DFT results

cubic HfFe5 (F-43m, cubic) by LDA+SOC → density of electronic states g(E) within roughly 0.2 eV on either side of the Fermi level 1.217 states/eV per atom, maximum site-projected spin moment 2.650 μ_B, largest single-atom μ_orb (magnitude) 0.094 μ_B
CoRhAs2 (Pmn21) by LDA → density of electronic states g(E) within roughly 0.2 eV on either side of the Fermi level 0.624 states/eV per atom
HfMoS2Te2 (P-6m2) by rev-vdW-DF2 → density of electronic states g(E) within roughly 0.2 eV on either side of the Fermi level 0.542 states/eV per atom
orthorhombic In3Ni2 (Immm, orthorhombic) by LDA → density of electronic states g(E) within roughly 0.2 eV on either side of the Fermi level 0.361 states/eV per atom